{"formula": "Fe2CoPt5", "sg": "Pbam", "xc": "r2SCAN meta-GGA", "density of states at the Fermi level with spin-orbit coupling [per eV per atom]": 0.47, "atomisation energy per atom including spin-orbit effects [eV/atom]": 5.22}
{"formula": "tetragonal PaPd6Tl", "sg": "P4/mmm, #123", "xc": "r2SCAN meta-GGA", "density of states at the Fermi level with spin-orbit coupling [per eV per atom]": 0.14}
{"formula": "hexagonal HfTiAs2", "sg": "P6_3mc, #186", "xc": "r2SCAN meta-GGA", "density of states at the Fermi level with spin-orbit coupling [per eV per atom]": 0.39}
{"formula": "InSbTe3", "sg": "R3m", "xc": "r2SCAN+rVV10", "density of states at the Fermi level with spin-orbit coupling [per eV per atom]": 0.01}
{"formula": "orthorhombic VRh2Pt", "sg": "Amm2, #38", "xc": "r2SCAN meta-GGA", "density of states at the Fermi level with spin-orbit coupling [per eV per atom]": 0.75, "atomisation energy per atom including spin-orbit effects [eV/atom]": 5.53}
{"formula": "Sn2SbTe", "sg": "R3m", "xc": "r2SCAN+rVV10", "density of states at the Fermi level with spin-orbit coupling [per eV per atom]": 0.50}
{"formula": "tetragonal Ta3Ge", "sg": "I-4, #82", "xc": "r2SCAN meta-GGA", "density of states at the Fermi level with spin-orbit coupling [per eV per atom]": 0.58}
{"formula": "monoclinic Ce5PuN6", "sg": "C2/m, #12", "xc": "r2SCAN meta-GGA", "density of states at the Fermi level with spin-orbit coupling [per eV per atom]": 0.84}
{"formula": "monoclinic MnFe2Co3Sn6", "sg": "P2/m, #10", "xc": "r2SCAN meta-GGA", "density of states at the Fermi level with spin-orbit coupling [per eV per atom]": 0.40}
{"formula": "orthorhombic Pt2RhSb", "sg": "Cmmm, #65", "xc": "r2SCAN meta-GGA", "density of states at the Fermi level with spin-orbit coupling [per eV per atom]": 0.34}
{"formula": "Cu7Ag2Au2", "sg": "P-1", "xc": "r2SCAN meta-GGA", "density of states at the Fermi level with spin-orbit coupling [per eV per atom]": 0.28}
{"formula": "Heusler Ni2HfAl", "sg": "Fm-3m", "xc": "r2SCAN meta-GGA", "density of states at the Fermi level with spin-orbit coupling [per eV per atom]": 0.66, "atomisation energy per atom including spin-orbit effects [eV/atom]": 5.33}
{"formula": "LaGdIr2P2O2", "sg": "P4mm", "xc": "r2SCAN meta-GGA", "density of states at the Fermi level with spin-orbit coupling [per eV per atom]": 0.28}
{"formula": "tetragonal VPt6Au", "sg": "P4/mmm, #123", "xc": "r2SCAN meta-GGA", "density of states at the Fermi level with spin-orbit coupling [per eV per atom]": 1.06}
{"formula": "monoclinic BaCu2Sn2", "sg": "C2/m, #12", "xc": "r2SCAN meta-GGA", "density of states at the Fermi level with spin-orbit coupling [per eV per atom]": 0.41}
{"formula": "Pt5GaBi", "sg": "P4/mmm", "xc": "r2SCAN meta-GGA", "density of states at the Fermi level with spin-orbit coupling [per eV per atom]": 0.30}
{"formula": "monoclinic Mg4Au2Ga5", "sg": "P2/m, #10", "xc": "r2SCAN meta-GGA", "density of states at the Fermi level with spin-orbit coupling [per eV per atom]": 0.31}
{"formula": "tetragonal MnFe2SnN", "sg": "P4/mmm, #123", "xc": "r2SCAN meta-GGA", "density of states at the Fermi level with spin-orbit coupling [per eV per atom]": 0.43}
{"formula": "orthorhombic ZrTiSb", "sg": "Pnma, #62", "xc": "r2SCAN meta-GGA", "density of states at the Fermi level with spin-orbit coupling [per eV per atom]": 0.50}
{"formula": "rhombohedral Ag3SbBr8", "sg": "R-3m, #166", "xc": "r2SCAN+rVV10", "density of states at the Fermi level with spin-orbit coupling [per eV per atom]": 0.86}
{"formula": "monoclinic TiTe3", "sg": "P2_1/m, #11", "xc": "r2SCAN+rVV10", "density of states at the Fermi level with spin-orbit coupling [per eV per atom]": 0.32}
{"formula": "cubic PtGaAl", "sg": "F-43m, #216", "xc": "r2SCAN meta-GGA", "density of states at the Fermi level with spin-orbit coupling [per eV per atom]": 0.37}
{"formula": "hexagonal Ta2CuGa3", "sg": "P6_3/mmc, #194", "xc": "r2SCAN meta-GGA", "density of states at the Fermi level with spin-orbit coupling [per eV per atom]": 0.14}
{"formula": "orthorhombic Y4SbAs2", "sg": "Cmcm, #63", "xc": "r2SCAN+rVV10", "density of states at the Fermi level with spin-orbit coupling [per eV per atom]": 0.55}
{"formula": "monoclinic FeCoSn2", "sg": "P2/m, #10", "xc": "r2SCAN meta-GGA", "density of states at the Fermi level with spin-orbit coupling [per eV per atom]": 0.38}
{"formula": "tetragonal CuIn3As2Te2", "sg": "P-4m2, #115", "xc": "r2SCAN+rVV10", "density of states at the Fermi level with spin-orbit coupling [per eV per atom]": 0.00}
{"formula": "Sb2Se", "sg": "P-3m1", "xc": "r2SCAN+rVV10", "density of states at the Fermi level with spin-orbit coupling [per eV per atom]": 0.04}
{"formula": "triclinic Ag2GaTeSe4", "sg": "P1, #1", "xc": "r2SCAN+rVV10", "density of states at the Fermi level with spin-orbit coupling [per eV per atom]": 0.39}
{"formula": "Ir2AgZn3", "sg": "Cmmm", "xc": "r2SCAN meta-GGA", "density of states at the Fermi level with spin-orbit coupling [per eV per atom]": 0.17}
{"formula": "SbAs", "sg": "R3m", "xc": "r2SCAN+rVV10", "density of states at the Fermi level with spin-orbit coupling [per eV per atom]": 0.09}
{"formula": "Sn4BiSb", "sg": "Pmmm", "xc": "r2SCAN+rVV10", "density of states at the Fermi level with spin-orbit coupling [per eV per atom]": 0.52}
{"formula": "rhombohedral Cs3Pa3ZrTe8", "sg": "R-3m, #166", "xc": "r2SCAN+rVV10", "density of states at the Fermi level with spin-orbit coupling [per eV per atom]": 0.84}